Sr2Mg5Ga3 in Amm2 by r2SCAN -> volume of the conventional unit cell 508.6 Å³, number of formula units Z 2
Hg3(SO4)S2 in R3m by rev-vdW-DF2 -> cell volume V (hexagonal axes, 30 atoms) 686.1 Å³
AlLiC in P6₃/mmc by PET-OMAD-S (machine-learned potential) -> cell volume V (Z = 2) 70.80 Å³, volume per atom 11.80 Å³
NaCs₂AsBr₂Cl₄ in I4/mmm by WC -> volume of the unit cell 592.4 Å³, number of formula units Z 2, volume per atom 29.62 Å³
Zr₃Pb₂O₈ in C2/m by r2SCAN -> unit cell volume 416.2 Å³, number of atoms in the cell 26, volume per atom 16.01 Å³
AlGa₄As₅ in I4̄m2 by PET-OMAD-S (machine-learned potential) -> cell volume (20 atoms) 455.2 Å³
D03 trimanganese silicide by PBEsol (remark: doubtful) -> volume of the conventional unit cell (Z = 4) 172.3 Å³
Hf₂ZrSiO₈ in Pm by PBEsol -> unit cell volume (Z = 1) 135.8 Å³, volume per atom 11.32 Å³
Ti₂SnSr₃O₉ in Cmmm by PBE -> conventional cell volume 387.7 Å³, number of atoms in the cell 30
KCsPF₆ in P3m1 by MS-PBEl -> unit-cell volume (Z = 1) 179.8 Å³, volume per atom 19.97 Å³
TaNi5 in Cmmm by r2SCAN -> cell volume (12 atoms) 137.9 Å³
SiGe₃ in R3m by LDA -> volume of the conventional unit cell (hexagonal axes) 254.4 Å³, number of formula units Z 3, volume per atom 21.20 Å³
Ru₄Mo₃Ti in P6̄m2 by HSE06 -> unit cell volume (Z = 1) 114.5 Å³
Cd₃CaCs₄Br₁₂ in Im3̄m by r²SCAN+rVV10 -> unit cell volume 1355 Å³, number of formula units Z 2, volume per atom 33.87 Å³
Li2CoW2O8 in P-1 by r²SCAN+U -> cell volume V (13 atoms) 135.8 Å³, volume per atom 10.45 Å³
GeSi4 in I41/a by r2SCAN -> volume of the conventional unit cell 411.4 Å³, number of atoms in the cell 20
Sc2FeRu5B2 in P4/mbm by r2SCAN -> volume of the conventional unit cell (20 atoms) 258.0 Å³
Ta₂K₂O₅ in P4/mmm by r2SCAN -> unit cell volume 126.5 Å³, number of atoms in the cell 9
ZnCdO₂ in R3m by SevenNet-0 (machine-learned potential) -> unit cell volume (hexagonal axes) 175.5 Å³, number of formula units Z 3
GeCl₃F₃Si in C2/m by SevenNet-l3i5+D3(BJ) (machine-learned potential) -> unit cell volume (Z = 4) 769.1 Å³, volume per atom 24.03 Å³
TaSbO₅ in C2/m by PBE -> volume of the conventional unit cell (28 atoms) 395.6 Å³, volume per atom 14.13 Å³
fluorite-type PtAl2 in Fm-3m by PBEsol -> unit cell volume (12 atoms) 205.0 Å³
WTaS₂Se₂ in P3m1 by r²SCAN+D3(BJ) -> unit cell volume (12 atoms) 239.5 Å³
W3MoSSe7 in P3m1 by rev-vdW-DF2 -> volume of the conventional unit cell 242.8 Å³, number of atoms in the cell 12
Zr₂CaSrO₆ in Cmmm by PBE -> volume of the unit cell 276.9 Å³, number of atoms in the cell 20
MgSn3Si2Te8 in R-3m by r²SCAN+rVV10 -> volume of the conventional unit cell (hexagonal axes, 42 atoms) 1345 Å³
Hf2CdC in R3m by HSE06 -> unit cell volume (hexagonal axes) 213.1 Å³, number of atoms in the cell 12, volume per atom 17.76 Å³
Al₅CoZr in P4/mmm by r2SCAN -> cell volume (7 atoms) 111.6 Å³, volume per atom 15.94 Å³
Sr2ZnNi3Si4N2 in C222 by r2SCAN -> volume of the conventional unit cell (24 atoms) 359.6 Å³
In₅PSb₄ in R3m by r2SCAN -> unit cell volume (hexagonal axes, 30 atoms) 997.8 Å³
CsNbBr6 in F-43m by r²SCAN+rVV10 -> cell volume V (Z = 4) 1180 Å³
Nb₂ZrCa₃N₆ in C2/m by r2SCAN -> conventional cell volume 298.8 Å³, number of formula units Z 2